Calculated properties

1. Cu2Fe2Co2SnGe3 (Pmm2): DFT-PBEsol (remark: another spin order may be lower) total spin moment 1.42 μB/formula unit